Calculated properties

With DFT (PBE), we obtain for monoclinic IrPtSi2 in #11 a conventional cell volume of 119.4 Å³ and a number of formula units Z of 2.
With DFT (r2SCAN), we obtain for hexagonal LaZnSi in #194 a volume of the conventional unit cell (6 atoms) of 135.2 Å³.
With SevenNet-0 (machine-learned potential), we obtain for orthorhombic Mn2IrCo2CuAl2 in #42 a unit-cell volume of 814.1 Å³ and a number of atoms in the cell of 64.
With vdW-DF2, we obtain for rhombohedral BaSrAsI in #160 a unit cell volume (hexagonal axes, 12 atoms) of 499.9 Å³.
Calculations on trigonal Zn2Ga2S5 in #164 with vdW-DF-C09 yield a unit-cell volume of 156.3 Å³, a number of formula units Z of 1 and a volume per atom of 17.37 Å³.
Calculations on trigonal Ba3BiAsS8 in #156 with PET-OMat-S (machine-learned potential) yield a volume of the conventional unit cell (13 atoms) of 384.4 Å³.
Calculations on IrSbS in Pca21 with DFT (r2SCAN) yield a volume of the conventional unit cell of 224.3 Å³ and a number of formula units Z of 4.
Calculations on YbZrS2F2 in P4mm with SevenNet-0 (machine-learned potential) yield a unit cell volume (6 atoms) of 91.29 Å³.
With r2SCAN+rVV10, we obtain for Hf3GaGe4Te in I-4m2 a volume of the conventional unit cell of 682.9 Å³ and a number of formula units Z of 4.
With DFT (r2SCAN), we obtain for NaAgPbSe2 in P2/c a cell volume of 275.3 Å³, a number of formula units Z of 2 and a volume per atom of 27.53 Å³.
Calculations on monoclinic Si3CO8 in #5 with DFT-LDA yield a unit-cell volume of 266.8 Å³ and a number of formula units Z of 2.
With DFT (PBEsol), we obtain for IrSb in F-43m a volume of the unit cell (Z = 4) of 200.1 Å³ and a volume per atom of 25.01 Å³.
Calculations on cubic Ba2RuSnO6 in #225 with MACE-MPA-0 (machine-learned potential) yield a unit cell volume of 568.7 Å³ and a number of atoms in the cell of 40.
With AM05, we obtain for CsCl-type TiRu a cell volume of 28.12 Å³ and a number of formula units Z of 1.
With GFN1-xTB (tight binding), we obtain for hexagonal Mo3ReS8 in #187 (remark: doubtful: it relaxed to a cell whose proportions differ from the given one's by over 8%) a unit-cell volume of 213.0 Å³, a number of formula units Z of 1 and a volume per atom of 17.75 Å³.
With PET-OMat-S (machine-learned potential), we obtain for tetragonal SrPt2B2C in #139 a unit cell volume of 162.9 Å³, a number of formula units Z of 2 and a volume per atom of 13.57 Å³.
Calculations on orthorhombic Tl4AtCl3 in #65 with r2SCAN+rVV10 yield a cell volume V (16 atoms) of 561.9 Å³.
With DFT (PBE), we obtain for wurtzite AlAs in #186 a unit-cell volume of 94.34 Å³ and a number of atoms in the cell of 4.
Calculations on alpha-TeO2 in P41212 with hybrid DFT (HSE06) yield a unit-cell volume (12 atoms) of 184.4 Å³.
With PET-MAD-S 1.6 (machine-learned potential), we obtain for inverse spinel Mg2TiO4 in #74 a unit cell volume of 300.1 Å³ and a number of formula units Z of 4.
Calculations on rhombohedral Gd2Rh3Al in #166 with hybrid DFT (HSE06) yield a cell volume V (hexagonal axes) of 323.1 Å³ and a number of formula units Z of 3.
With DFT (PBE), we obtain for cubic ZrAl2 in #227 a unit-cell volume (Z = 8) of 425.8 Å³.
Calculations on magnetite (Fe3O4) in #227 with DFT (r2SCAN) yield a cell volume V of 583.0 Å³ and a number of atoms in the cell of 56.
Calculations on EuGa2Se4 in Fddd with rVV10 yield a unit cell volume of 6035 Å³ and a number of atoms in the cell of 224.